compound	symmetry	functional	remark	result	measured
Lu2SiO5	P21/c	DFT (r2SCAN)	-	formation energy relative to the convex hull 19 meV per atom; cohesive energy Ec 7.04 eV atom⁻¹; crystal density 7.83 g/cm³	Lu2SiO5 (C2/c): density 7.4 g/cm³
NaPuBr6	No. 148	r2SCAN+rVV10	-	formation energy relative to the convex hull 74 meV per atom; cohesive energy Ec 3.08 eV atom⁻¹; crystal density 4.83 g/cm³; formation energy E_f calculated with spin–orbit coupling (SOC) -1.399 eV atom⁻¹	-
Ca3SnF2	No. 63	DFT (r2SCAN)	-	formation energy relative to the convex hull 8 meV per atom; cohesive energy Ec 4.38 eV atom⁻¹; crystal density 3.35 g/cm³; formation energy E_f calculated with spin–orbit coupling (SOC) -2.497 eV atom⁻¹	-
BaCrSe2F	No. 11	DFT (r2SCAN)	-	formation energy relative to the convex hull 31 meV per atom; cohesive energy Ec 4.42 eV atom⁻¹; crystal density 5.28 g/cm³	-
Li3Zn2SbO6	No. 12	DFT (r2SCAN)	-	formation energy relative to the convex hull 13 meV per atom; cohesive energy Ec 4.15 eV atom⁻¹; crystal density 5.32 g/cm³; formation energy E_f calculated with spin–orbit coupling (SOC) -1.877 eV atom⁻¹	-
MgSn(SO4)3	No. 161	DFT (r2SCAN)	-	formation energy relative to the convex hull 0.0 meV per atom; cohesive energy Ec 4.53 eV atom⁻¹; crystal density 3.03 g/cm³; formation energy E_f calculated with spin–orbit coupling (SOC) -1.709 eV atom⁻¹	MgSn(SO4)3 (rhombohedral): density 3.2 g/cm³
MnPt3O6	No. 65	r2SCAN+U	-	formation energy relative to the convex hull 0.0 meV per atom; crystal density 10.69 g/cm³; formation energy E_f calculated with spin–orbit coupling (SOC) -1.050 eV atom⁻¹	-
BaNb8O14	No. 55	DFT (r2SCAN)	-	formation energy relative to the convex hull 0.0 meV per atom; cohesive energy Ec 6.83 eV atom⁻¹; crystal density 6.39 g/cm³	-
Cu9Ti2O6(B2O5)2(BO3)2	P-1	DFT (r2SCAN)	-	formation energy relative to the convex hull 44 meV per atom; cohesive energy Ec 5.53 eV atom⁻¹; crystal density 4.19 g/cm³	-
zinc oxide (ZnO)	No. 186	DFT (r2SCAN)	-	formation energy relative to the convex hull 6 meV per atom; cohesive energy Ec 3.79 eV atom⁻¹; crystal density 5.73 g/cm³	ZnO (wurtzite, P63mc): cohesive energy 3.76 eV per atom; ZnO (zincite, P63mc): density 5.6 g/cm³ (synthetic)
boron sulfide (B2S3)	No. 14	r2SCAN+rVV10	-	formation energy relative to the convex hull 0.0 meV per atom; cohesive energy Ec 4.85 eV atom⁻¹; crystal density 1.99 g/cm³	density 1.93 g/cm³ (monoclinic); B2S3 (phase not stated): cohesive energy 4.4 eV per atom (heats of formation)
K2ReI4Cl2	No. 12	r2SCAN+rVV10	-	formation energy relative to the convex hull 15 meV per atom; cohesive energy Ec 3.09 eV atom⁻¹; crystal density 4.56 g/cm³; formation energy E_f calculated with spin–orbit coupling (SOC) -1.044 eV atom⁻¹	-
C12H12O7	No. 2	r2SCAN+rVV10	-	formation energy relative to the convex hull 213 meV per atom; cohesive energy Ec 5.01 eV atom⁻¹; crystal density 1.64 g/cm³	-
CrPSe3S	C2/m	r2SCAN+rVV10	-	formation energy relative to the convex hull 12 meV per atom; cohesive energy Ec 3.54 eV atom⁻¹; crystal density 4.24 g/cm³	-
Cs3HgCl5	No. 62	r2SCAN+rVV10	-	formation energy relative to the convex hull 8 meV per atom; cohesive energy Ec 2.94 eV atom⁻¹; crystal density 4.12 g/cm³; formation energy E_f calculated with spin–orbit coupling (SOC) -1.870 eV atom⁻¹	-
KGdZnSe3	No. 63	r2SCAN+rVV10	-	formation energy relative to the convex hull 19 meV per atom; cohesive energy Ec 4.11 eV atom⁻¹; crystal density 5.09 g/cm³	-
Cs2YUSe4	No. 10	r2SCAN+rVV10	-	formation energy relative to the convex hull 5 meV per atom; cohesive energy Ec 4.67 eV atom⁻¹; crystal density 5.71 g/cm³; formation energy E_f calculated with spin–orbit coupling (SOC) -1.816 eV atom⁻¹	-
Ce2CuSbS5	No. 46	DFT (r2SCAN)	-	formation energy relative to the convex hull 29 meV per atom; cohesive energy Ec 4.71 eV atom⁻¹; crystal density 5.44 g/cm³; formation energy E_f calculated with spin–orbit coupling (SOC) -1.463 eV atom⁻¹	-
KAg2AsBr6	No. 146	r2SCAN+rVV10	-	formation energy relative to the convex hull 56 meV per atom; cohesive energy Ec 2.63 eV atom⁻¹; crystal density 4.57 g/cm³	-
Rb2Ni2UTe4	No. 2	r2SCAN+rVV10	-	formation energy relative to the convex hull 55 meV per atom; cohesive energy Ec 3.86 eV atom⁻¹; crystal density 6.25 g/cm³; formation energy E_f calculated with spin–orbit coupling (SOC) -0.794 eV atom⁻¹	-
Na3Ni3IO8	No. 166	r2SCAN+U	-	formation energy relative to the convex hull 30 meV per atom; crystal density 4.74 g/cm³; formation energy E_f calculated with spin–orbit coupling (SOC) -1.255 eV atom⁻¹	-
Cs2KLuCl6	No. 225	r2SCAN+rVV10	-	formation energy relative to the convex hull 6 meV per atom; cohesive energy Ec 4.02 eV atom⁻¹; crystal density 3.48 g/cm³	-
TiSn7O16	No. 71	DFT (r2SCAN)	-	formation energy relative to the convex hull 15 meV per atom; cohesive energy Ec 5.08 eV atom⁻¹; crystal density 6.61 g/cm³; formation energy E_f calculated with spin–orbit coupling (SOC) -2.030 eV atom⁻¹	-
Ba3CoON2	No. 123	DFT (r2SCAN)	-	formation energy relative to the convex hull 24 meV per atom; cohesive energy Ec 4.51 eV atom⁻¹; crystal density 5.61 g/cm³	-
TlAl(SO4)2	P-3m1	DFT (r2SCAN)	-	formation energy relative to the convex hull 36 meV per atom; cohesive energy Ec 4.68 eV atom⁻¹; crystal density 4.06 g/cm³; formation energy E_f calculated with spin–orbit coupling (SOC) -1.806 eV atom⁻¹	-
Np3O8F2	No. 2	r2SCAN+rVV10	-	formation energy relative to the convex hull 73 meV per atom; cohesive energy Ec 6.01 eV atom⁻¹; crystal density 6.98 g/cm³; formation energy E_f calculated with spin–orbit coupling (SOC) -3.027 eV atom⁻¹	-
scheelite-type yttrium arsenate	-	DFT (r2SCAN)	-	formation energy relative to the convex hull 7 meV per atom; cohesive energy Ec 5.67 eV atom⁻¹; crystal density 5.41 g/cm³	YAsO4 (chernovite, I41/amd): density 4.866 g/cm³ (single crystal, calculated from X-ray cell)
Rb2Ho2PaSe6	No. 12	r2SCAN+rVV10	4f levels left out	formation energy relative to the convex hull 2 meV per atom; crystal density 5.58 g/cm³; total magnetic moment μ_tot excluding 4f electrons 1 μB per formula unit; formation energy E_f calculated with spin–orbit coupling (SOC) -1.912 eV atom⁻¹	-
BiAmO2Cl2	No. 99	DFT (r2SCAN)	-	formation energy relative to the convex hull 0.0 meV per atom; cohesive energy Ec 4.33 eV atom⁻¹; crystal density 8.31 g/cm³; formation energy E_f calculated with spin–orbit coupling (SOC) -2.135 eV atom⁻¹	-
(NH4)2SnCl6	Fm-3m	r2SCAN+rVV10	-	formation energy relative to the convex hull 15 meV per atom; cohesive energy Ec 3.21 eV atom⁻¹; crystal density 2.40 g/cm³; formation energy E_f calculated with spin–orbit coupling (SOC) -0.883 eV atom⁻¹	density 2.4 g/cm³ (cubic, single crystal, 292 K), formation enthalpy -1237 kJ/mol (single crystal, 298 K)
CsRbAl2I8	No. 148	r2SCAN+rVV10	-	formation energy relative to the convex hull 15 meV per atom; cohesive energy Ec 2.87 eV atom⁻¹; crystal density 3.92 g/cm³; formation energy E_f calculated with spin–orbit coupling (SOC) -1.128 eV atom⁻¹	-
Li4MgPoO6	No. 5	DFT (r2SCAN)	-	formation energy relative to the convex hull 0.0 meV per atom; cohesive energy Ec 4.17 eV atom⁻¹; crystal density 5.08 g/cm³; formation energy E_f calculated with spin–orbit coupling (SOC) -1.845 eV atom⁻¹	-